DFT results

DFT (r2SCAN) gives tetragonal PtCuTeS in I-4m2 a conventional cell volume (16 atoms) of 292.3 Å³.